HSE06 gives Mn1 Pt4 Zn3 (Pmmm) a formation enthalpy of -0.75 eV per atom.
r²SCAN+rVV10 gives anosovite-type Ta3N5 (001) deposited on orthorhombic MoO3 (100) an interface separation energy of 0.965 J m-2, a shortest interfacial contact distance of 2.07 Å and an interfacial dipole of -1.76 eV.